DFT results

Formula, Space group, System, measured, Theory, Result
monoclinic Rb2KTlI4, "P2/m, no. 10", -, -, RS-DDH, computed E_g (direct) 5.375 eV
triclinic C2H8ClN5O, "P-1, no. 2", -1.5% uniaxial strain along [001], -, HSE06+D3(BJ), computed E_g (direct) 6.001 eV; m_h* (harmonic average over directions) 4.262 mₑ
trigonal MgCd2HgTe4, "P3m1, no. 156", -, -, PBE0, computed E_g (direct) 1.769 eV
trigonal GaB2P3, "P3m1, no. 156", at 4 GPa, -, B3PW91, computed E_g (direct) 2.561 eV
tetragonal AlB2N3, "P-4m2, no. 115", at 4.5 GPa, -, HSE, computed E_g (direct) 4.717 eV
rhombohedral CsTaH6, "R-3, no. 148", -, -, DD-RSH-CAM, computed E_g (direct) 5.444 eV
anatase TiO2, -, +4.5% shear strain between [001] and [100], "unstrained TiO2 (anatase, I41/amd): smallest direct gap 3.5 eV", HSE, computed E_g (direct) 3.977 eV
monoclinic Pb6SSeTe4, "Cm, no. 8", -, -, HSE, computed E_g (direct) 1.065 eV
rhombohedral TeO3, "R-3c, no. 167", -, -, GGA-PBEsol, computed E_g (direct) 1.403 eV
orthorhombic CsBi2F7, "Cmmm, no. 65", +0.75% uniaxial strain along [001], -, SOGGA, computed E_g (direct) 3.579 eV
orthorhombic Y2SSe2(010) surface, "Immm, no. 71", 8.4 Å film, -, WC, computed E_g (direct) 1.352 eV
orthorhombic HfZr2TiO8, "C222, no. 21", -, -, GGA-PBEsol, computed E_g (direct) 2.993 eV
monoclinic IrSiTe(100) surface, "P2_1/c, no. 14", 17.3 Å film, -, HSEsol, computed E_g (direct) 1.169 eV
CsAlTe2, C2/c, -, -, LC-ωPBE, computed E_g (direct) 7.576 eV
tetragonal RbAuS2, "P4/mbm, no. 127", -, -, r2SCAN+SOC, computed E_g (direct) 1.802 eV
orthorhombic AlNbO4(010) surface, "P2_12_12, no. 18", 9.9 Å film, -, HSEsol, computed E_g (direct) 3.905 eV